DFT results

Crystal  Symmetry  Method  Result
MnV₃Ta₂  R3̄m  hybrid DFT (HSE06)  unit-cell volume (hexagonal axes, 18 atoms) 257.2 Å³
Co₂Y₂GeC  Immm  DFT (r2SCAN)  volume of the conventional unit cell 203.2 Å³; number of atoms in the cell 12; volume per atom 16.93 Å³
Al₂LiBr₆Cl  P2₁  r2SCAN+rVV10  volume of the conventional unit cell (Z = 2) 666.6 Å³; volume per atom 33.33 Å³
C-type Dy₂O₃  -  r2SCAN+D3  unit cell volume 1181 Å³; number of atoms in the cell 80
In₃P₂As  C222  DFT-PBEsol  unit cell volume (24 atoms) 630.8 Å³
In₁₇GdSiSe₈S₉  R3m  r2SCAN+rVV10  unit cell volume (hexagonal axes) 3362 Å³; number of formula units Z 3
ZrMnCoGe  F-43m  DFT-PBEsol  unit cell volume 212.3 Å³; number of atoms in the cell 16; volume per atom 13.27 Å³
alpha-PbO  -  DFT (LDA)  unit-cell volume 75.89 Å³; number of formula units Z 2
InAu₃Ca₃  Pnma  r2SCAN+rVV10  unit-cell volume (28 atoms) 670.9 Å³; volume per atom 23.96 Å³
scheelite-type RbIO₄  -  DFT (r2SCAN)  cell volume (24 atoms) 457.7 Å³
Ni₄Mn  R3̄m  MACE-MPA-0 (machine-learned potential)  cell volume V (hexagonal axes, Z = 3) 166.5 Å³
MnSiO₃  P2₁/c  RPBE  unit cell volume (40 atoms) 618.4 Å³
Ta  Im3̄m  AM05  unit-cell volume (2 atoms) 35.23 Å³; volume per atom 17.61 Å³
CsRbLiSb  P21/m  mBEEF  conventional cell volume (Z = 2) 336.3 Å³
MgBiBa₂O₆  Fm3̄m  DFT (r2SCAN)  conventional cell volume 581.2 Å³; number of formula units Z 4
InFeSi₂  Cmcm  DFT (r2SCAN)  unit cell volume (16 atoms) 236.3 Å³
CoCuTe4  P21/c  PET-OMAD-S (machine-learned potential)  volume of the unit cell (Z = 2) 259.4 Å³; volume per atom 21.61 Å³
SnIrNiMn  Pmmm  DFT-PBEsol  conventional cell volume 57.17 Å³; number of atoms in the cell 4
AlB₃N₂P₂  P3m1  PBE+D3(BJ)  unit cell volume 77.67 Å³; number of atoms in the cell 8
Li₆NI₃  P3̄m1  DFT-PBEsol  cell volume 192.7 Å³; number of formula units Z 1
Bi-I  -  AM05  cell volume (hexagonal axes) 208.6 Å³; number of atoms in the cell 6; volume per atom 34.76 Å³
LaCO₃F  P6̄2m  DFT (r2SCAN)  volume of the unit cell (18 atoms) 223.8 Å³
AuCu2Mg  F222  DFT (r2SCAN)  conventional cell volume 230.1 Å³; number of atoms in the cell 16
Ti5RhCo4  P4/mmm  DFT-PBEsol  cell volume (10 atoms) 130.5 Å³
RbY2InSe4  P2/m  r2SCAN+rVV10  volume of the conventional unit cell 232.8 Å³; number of formula units Z 1
SnZrSiGeO₈  Pmmm  SevenNet-0 (machine-learned potential)  cell volume (12 atoms) 132.1 Å³
In₂Te  P3̄m1  PET-OMAD-S (machine-learned potential)  unit cell volume 88.65 Å³; number of formula units Z 1; volume per atom 29.55 Å³
LiCsO  Pnma  HSE06+D3  conventional cell volume 215.9 Å³; number of atoms in the cell 12; volume per atom 17.99 Å³
PuLuO₄  Fddd  DFT (r2SCAN)  conventional cell volume (Z = 8) 587.0 Å³; volume per atom 12.23 Å³
rhombohedral CrLaO₃  -  DFT-PBEsol  volume of the conventional unit cell (hexagonal axes) 341.0 Å³; number of atoms in the cell 30
InCuPdBa  R3m  DFT (r2SCAN)  unit cell volume (hexagonal axes, Z = 3) 309.5 Å³
LiRhIn2  Fm-3m  hybrid DFT (HSE06)  cell volume V 268.5 Å³; number of formula units Z 4; volume per atom 16.78 Å³